1. AuC₂CuV₄ (P6̄m2, hexagonal): GGA-PBEsol unit cell volume (8 atoms) 93.02 Å³
2. NbAsP (Cm): rev-vdW-DF2 unit cell volume (12 atoms) 207.3 Å³, volume per atom 17.28 Å³
3. Cs3RbCl4 (Cmmm): GGA-PBE unit cell volume (16 atoms) 571.2 Å³
4. (H3O)Ti2O3(HF)F3·2H2O (P-1): r²SCAN unit cell volume 388.4 Å³, number of formula units Z 2